Calculated properties

Task: estimate the r2SCAN, quasi-harmonic to first order, at constant pressure, with the electrons' part, if any result for FeCo2Sn3 in Pmma.
Answer: r2SCAN isobaric heat capacity at 300 K 148.8 J/(mol K)

Task: estimate the r2SCAN+rVV10 result for vacancy-ordered double perovskite Rb₂TiCl₆.
Answer: CV,m at 50 K 91.8 J/(mol K), CV,m at 100 K 153.0 J/(mol K), CV,m at 200 K 198.0 J/(mol K), CV,m at 298 K 211.5 J/(mol K), CV,m at 600 K 221.4 J/(mol K) and CV,m at 1000 K 223.2 J/(mol K)

Task: estimate the r2SCAN meta-GGA result for RhIr₂Al₈ in Immm.
Answer: ΔE_hull 88 meV atom⁻¹, cohesive energy Ec 5.10 eV/atom, density of states at the Fermi level 0.22 per eV per atom, bare linear specific-heat coefficient γb 5.6 mJ/(mol K²), mass per unit volume 7.13 g cm⁻³ and SOC-corrected formation energy -0.689 eV/atom

Task: estimate the r2SCAN meta-GGA result for ZnZrF₆ in R-3.
Answer: lattice vibrational entropy at 50 K 19.2 J/(mol K), lattice vibrational entropy at 100 K 64.8 J/(mol K), lattice vibrational entropy at 200 K 148.0 J/(mol K), lattice vibrational entropy at 298 K 211.2 J/(mol K), lattice vibrational entropy at 600 K 338.4 J/(mol K) and lattice vibrational entropy at 1000 K 437.6 J/(mol K)

Task: estimate the r2SCAN meta-GGA result for MgAl2S4 in Pnma.
Answer: CV,m at 50 K 19.6 J/(mol K), CV,m at 100 K 68.6 J/(mol K), CV,m at 200 K 127.4 J/(mol K), CV,m at 298 K 149.8 J/(mol K), CV,m at 600 K 168.0 J/(mol K) and CV,m at 1000 K 172.2 J/(mol K)

Task: estimate the r2SCAN meta-GGA result for nitratine (NaNO₃) in R-3c.
Answer: CV,m at 50 K 23.0 J/(mol K), CV,m at 100 K 49.5 J/(mol K), CV,m at 200 K 70.0 J/(mol K), CV,m at 298 K 82.0 J/(mol K), CV,m at 600 K 104.5 J/(mol K) and CV,m at 1000 K 115.5 J/(mol K)
Experiment gives it a heat capacity of 22.24 cal/(mol K) (II, 298 K).

Q: What does PBEsol+DMFT give for Ca₄Ru in Pm-3m?
A: The Sommerfeld coefficient is 10.230 mJ/(mol K²).

Q: What does r2SCAN meta-GGA give for Zr₂NiPt in P2₁/m?
A: The ΔE_hull is 2 meV atom⁻¹, the cohesive energy Ec is 6.26 eV/atom, the density of states at the Fermi level is 0.45 per eV per atom, the bare linear specific-heat coefficient γb is 4.28 mJ/(mol K²), the mass per unit volume is 10.1 g cm⁻³ and the SOC-corrected formation energy is -0.830 eV/atom.

Q: What does PET-OMAD-S (machine-learned potential) give for YGaSi₂O₇ in C2?
A: The mean linear expansion coefficient α at 300 K is 3.020 ×10⁻⁶ K⁻¹, the heat-capacity-weighted average of the mode Grüneisen parameters at 300 K is 0.514, the isobaric heat capacity at 300 K is 188.1 J/(mol K) and the entropy (298.15 K) is 179.3 J/(mol K).

Q: What does r2SCAN meta-GGA give for TaNiP in Pnma?
A: The lattice vibrational entropy at 50 K is 5.4 J/(mol K), the lattice vibrational entropy at 100 K is 22.8 J/(mol K), the lattice vibrational entropy at 200 K is 56.7 J/(mol K), the lattice vibrational entropy at 298 K is 81.9 J/(mol K), the lattice vibrational entropy at 600 K is 130.8 J/(mol K) and the lattice vibrational entropy at 1000 K is 168.3 J/(mol K).

Task: estimate the PBEsol+DMFT result for Nb₂S in P4/nmm (under uniaxial strain of +3% in the [110] direction, other dimensions fixed).
Answer: Sommerfeld coefficient 5.769 mJ/(mol K²)

Task: estimate the r2SCAN meta-GGA result for Fe₁₅Ni in Pm-3m.
Answer: lattice vibrational entropy at 50 K 14 J/(mol K), lattice vibrational entropy at 100 K 91 J/(mol K), lattice vibrational entropy at 200 K 270 J/(mol K), lattice vibrational entropy at 298 K 408 J/(mol K), lattice vibrational entropy at 600 K 672 J/(mol K) and lattice vibrational entropy at 1000 K 874 J/(mol K)

Task: estimate the r2SCAN meta-GGA result for TiAuZn₆ in P4/mmm.
Answer: ΔE_hull 27 meV atom⁻¹, cohesive energy Ec 2.29 eV/atom, density of states at the Fermi level 0.32 per eV per atom, bare linear specific-heat coefficient γb 6.00 mJ/(mol K²), mass per unit volume 9.01 g cm⁻³ and SOC-corrected formation energy -0.183 eV/atom

Q: What does r2SCAN meta-GGA give for TiSb in Cmcm?
A: The ΔE_hull is 32 meV atom⁻¹, the cohesive energy Ec is 4.15 eV/atom, the density of states at the Fermi level is 0.57 per eV per atom, the bare linear specific-heat coefficient γb is 2.68 mJ/(mol K²), the mass per unit volume is 6.91 g cm⁻³ and the SOC-corrected formation energy is -0.534 eV/atom.
Experimentally, TiSb (P63/mmc) has a formation enthalpy of -140.6 kJ/mol (combustion calorimetry).

Task: estimate the r2SCAN meta-GGA result for NiSb₃:Co,Al (1 Co_Ni per 8 Ni sites, 7 Al_Sb per 24 Sb sites) (remark: it fails the test of stability).
Answer: relative volume change upon formation from the pure elements -2.29 %, heat of formation -0.1507 eV/atom and decomposition energy (compound minus competing phases) 0.1640 eV/atom

Task: estimate the r2SCAN meta-GGA result for B2 ScRh in Pm-3m.
Answer: electron–phonon coupling constant λ 0.06, Σλ_ν/λ for the three lowest phonon branches (ν = 1–3) 44 %, Tc 0.00 K, anisotropic superconducting transition temperature 0.00 K, renormalized Sommerfeld coefficient γ0(1 + λep) 1.3 mJ/(K² mol of formula units) and total DOS at the Fermi level (both spins) 0.26 per eV per atom
Experimentally, it has a Sommerfeld coefficient of 1.57 mJ/(mol K²) (CsCl type).